First-principles data

At the r²SCAN level, 10H-ZnS shows a bulk modulus at 300 K of 76 GPa, a Cp(300 K) of 45.2 J/(mol K) and a gravimetric heat capacity (T = 300 K) of 0.465 kJ/(kg K). Experimentally, ZnS (sphalerite, F-43m) has a heat capacity of 11 cal/(mol K) (298 K). Experimentally, ZnS (β, F-43m) has a bulk modulus of 76.6 GPa. According to r2SCAN+rVV10, ordered Cd0.5Zn0.5Te [P-4m2] has a bulk modulus at 300 K of 46 GPa, a Cp(300 K) of 48.6 J/(mol K) and a gravimetric heat capacity (T = 300 K) of 0.225 kJ/(kg K).